Simulation summary

VMn (Pm-3m) by GGA-PBE => theoretical density 7.43 g/cm^3, energy relative to the most stable decomposition products -167 meV atom⁻¹, atomisation energy per atom 4.92 eV/atom, total DOS at the Fermi energy 0.30 per eV per atom
wurtzite-derived WZn₃N₄ by r²SCAN => theoretical density 7.43 g/cm^3, energy relative to the most stable decomposition products -188 meV atom⁻¹, atomisation energy per atom 4.36 eV/atom
Mn₂NaHS₂ (I4mm) by r²SCAN => theoretical density 3.00 g/cm^3, atomisation energy per atom 3.46 eV/atom
ceria (CeO2) (Fm-3m) by r²SCAN+U => theoretical density 7.10 g/cm^3; vs experiment: density = 7.3 g/cm³ (given as specific gravity)
RbF·H₂O (Imm2) by r²SCAN+rVV10 => theoretical density 2.77 g/cm^3, atomisation energy per atom 3.63 eV/atom
Sb₂S₃ (P2₁/m) by r²SCAN+rVV10 => theoretical density 4.51 g/cm^3, energy relative to the most stable decomposition products 21 meV atom⁻¹, atomisation energy per atom 3.26 eV/atom; vs experiment: Sb2S3 (Pnma): cohesive energy = 3.12 eV per atom (heats of formation); Sb2S3 (orthorhombic, Pnma): density = 4.64 g/cm³
NaIO₂F₂ (Cmcm) by r²SCAN+rVV10 => theoretical density 4.03 g/cm^3, energy relative to the most stable decomposition products -55 meV atom⁻¹, atomisation energy per atom 3.22 eV/atom
Li2PdAl (F-43m) by r²SCAN => theoretical density 4.35 g/cm^3, energy relative to the most stable decomposition products -4 meV atom⁻¹, total DOS at the Fermi energy 0.35 per eV per atom